- InAlP2 [P-4m2], -2.4% uniaxial strain along [100]: DFT (PBEsol) computed band gap 1.28 eV; vs experimental value: Al0.5In0.5P (alloy, F-43m): smallest direct gap 2.61 eV (film, 6e+17 carriers per cm³, p-type cladding layer in laser structure, photoreflectance)
- InAsO4 [I-4]: r2SCAN meta-GGA magnetic moment 0.00 μB per atom